Simulation summary

## Ru<sub>3</sub>Ni in P-6m2
PET-OMAD-S (machine-learned potential) results
K<sub>0</sub>: 290 GPa

## CsRbPtC<sub>2</sub> in P3m1, temperature: 300, carriers: holes, doping: 19
strained cells' stresses (r²SCAN+rVV10) results
longitudinal (P-wave) modulus fed into AMSET: 63 GPa

## CuTe in Cmcm
r2SCAN results
width of the hyperbolic energy window: 0.65 eV
CIELAB chroma: 11
lightness in CIE L*a*b* colour space: 65
a*: -5
colour coordinate b*: 10
minimum ħω_p over polarizations: 1.57 eV

## defect chalcopyrite ZnGa2Se4 in I-4
PET-OMAD-S (machine-learned potential) results
elastic constant C<sub>44</sub>: 37.38 GPa
Poisson's ratio ν<sub>H</sub> in the Hill approximation: 0.229
longitudinal sound velocity v<sub>l</sub> (polycrystalline): 3.818 km s⁻¹
shear sound speed (polycrystalline): 2.264 km s⁻¹
θ<sub>D</sub>^el: 260.6 K

## Bi<sub>4</sub>OI in P-3m1
r²SCAN+rVV10 results
volumetric mass density: 8.64 g/cc
atomization energy per atom: 2.85 eV per atom
D(E<sub>F</sub>): 0.212 per eV per atom

## Na<sub>2</sub>EuScO<sub>4</sub> in Cm
r2SCAN results
computed E<sub>g</sub>^dir: 0.63 eV

## Nd<sub>3</sub>TiAs<sub>5</sub> in P6<sub>3</sub>/mcm
r²SCAN+rVV10, from the Fermi surface results
⟨ħω_p⟩: 3.32 eV

## K<sub>2</sub>Na<sub>2</sub>PdSe<sub>4</sub> in Cmmm
r²SCAN+rVV10 results
ΔH<sub>f</sub>: -0.97 eV per atom